{"compound": "ScTiCo2H6", "space_group": "Amm2", "method": "r2SCAN", "volume of the unit cell [Å³]": 147.4, "number of formula units Z": 2}
{"compound": "BiLa", "space_group": "Fm-3m", "method": "PBEsol", "volume of the unit cell (8 atoms) [Å³]": 281.9}
{"compound": "SnTiS4", "space_group": "P3m1", "method": "MACE-MPA-0+D3(BJ) (machine-learned potential)", "volume of the unit cell [Å³]": 123.7, "number of atoms in the cell": 6}
{"compound": "CoCuAl2", "space_group": "Fm-3m", "method": "PBE", "volume of the unit cell [Å³]": 198.9, "number of atoms in the cell": 16}
{"compound": "SnYK", "space_group": "P4/nmm", "method": "r2SCAN", "volume of the unit cell (6 atoms) [Å³]": 239.0, "volume per atom [Å³]": 39.84}
{"compound": "CuBS2", "space_group": "I-42d", "method": "r2SCANh", "volume of the unit cell [Å³]": 224.8, "number of formula units Z": 4}
{"compound": "Ag3AuGeSb3", "space_group": "P4/mmm", "method": "PET-OMat-S (machine-learned potential)", "volume of the unit cell (Z = 1) [Å³]": 185.8, "volume per atom [Å³]": 23.23}
{"compound": "rhombohedral SbI3", "space_group": "R-3", "method": "SCAN", "volume of the unit cell (hexagonal axes, 24 atoms) [Å³]": 1041}
{"compound": "Ga5N4As", "space_group": "R3m", "method": "LDA", "volume of the unit cell (hexagonal axes, Z = 3) [Å³]": 384.8}
{"compound": "Pb2RbCsCl6", "space_group": "P4/mmm", "method": "PBE", "volume of the unit cell [Å³]": 378.8, "number of formula units Z": 1, "volume per atom [Å³]": 37.88}
{"compound": "ErMg2SeS2", "space_group": "P-3m1", "method": "r2SCAN", "volume of the unit cell (6 atoms) [Å³]": 116.5}
{"compound": "Ga2S3", "space_group": "Imm2", "method": "r2SCAN", "volume of the unit cell (Z = 2) [Å³]": 219.5}
{"compound": "Mg3MnN4", "space_group": "Pmn21", "method": "r2SCAN", "volume of the unit cell (Z = 2) [Å³]": 191.2}
{"compound": "In4Au3Sb2", "space_group": "Immm", "method": "PBEsol", "volume of the unit cell (Z = 2) [Å³]": 435.2}
{"compound": "NiPdRu2Ge4", "space_group": "Pm", "method": "PET-OMat-S (machine-learned potential)", "volume of the unit cell (Z = 1) [Å³]": 120.8, "volume per atom [Å³]": 15.10}
{"compound": "Ga2InAsNSb", "space_group": "P1", "method": "PBEsol", "remark": "doubtful: it relaxed to a cell whose proportions differ from the given one's by over 8%", "volume of the unit cell (Z = 2) [Å³]": 255.0, "volume per atom [Å³]": 21.25}
{"compound": "Nb3ScO6", "space_group": "P6322", "method": "PBE", "volume of the unit cell [Å³]": 241.4, "number of atoms in the cell": 20}
{"compound": "HfSi2N4", "space_group": "R-3m", "method": "r2SCAN+rVV10", "volume of the unit cell (hexagonal axes, 21 atoms) [Å³]": 229.1, "volume per atom [Å³]": 10.91}
{"compound": "GaSc2Y2N5", "space_group": "R3m", "method": "SevenNet-l3i5 (machine-learned potential)", "volume of the unit cell (hexagonal axes) [Å³]": 375.3, "number of atoms in the cell": 30}
{"compound": "Zr3HfC4", "space_group": "Pm-3m", "method": "PBEsol", "volume of the unit cell [Å³]": 100.8, "number of formula units Z": 1}
{"compound": "cubic BaCl2", "space_group": "Fm-3m", "method": "PET-OMAD-S (machine-learned potential)", "volume of the unit cell (12 atoms) [Å³]": 380.6}
{"compound": "D022 Al3Nb", "method": "B3LYP", "volume of the unit cell (Z = 2) [Å³]": 128.7, "volume per atom [Å³]": 16.09}
{"compound": "SnGe3Si2N8", "space_group": "Pm", "method": "PBE", "volume of the unit cell [Å³]": 177.1, "number of formula units Z": 1, "volume per atom [Å³]": 12.65}
{"compound": "Sn5OS4", "space_group": "I4/mmm", "method": "PBEsol", "volume of the unit cell [Å³]": 442.4, "number of atoms in the cell": 20, "volume per atom [Å³]": 22.12}
{"compound": "Ni2Pd2GeSi", "space_group": "P4mm", "method": "HSE06", "volume of the unit cell [Å³]": 77.51, "number of atoms in the cell": 6}
{"compound": "Pd3CuIr4", "space_group": "Fmm2", "method": "PBEsol", "volume of the unit cell (Z = 4) [Å³]": 446.6}
{"compound": "B2 AgMg", "space_group": "Pm-3m", "method": "PBEsol", "volume of the unit cell (Z = 1) [Å³]": 35.38}
{"compound": "Nb2CN", "space_group": "R-3m", "method": "PBE", "volume of the unit cell (hexagonal axes) [Å³]": 133.6, "number of atoms in the cell": 12}
{"compound": "monoclinic WCaSr2O6", "method": "HSE06", "volume of the unit cell (20 atoms) [Å³]": 276.8}
{"compound": "Sn2AgNi2Pd", "space_group": "Cmmm", "method": "AM05", "volume of the unit cell (Z = 2) [Å³]": 209.6}
{"compound": "V2MnO7", "space_group": "R-3", "method": "r2SCAN+U", "volume of the unit cell (hexagonal axes) [Å³]": 454.2, "number of atoms in the cell": 30}
{"compound": "CdI2-type SiS2", "space_group": "P-3m1", "method": "PBEsol+D3(BJ)", "volume of the unit cell [Å³]": 50.58, "number of formula units Z": 1, "volume per atom [Å³]": 16.86}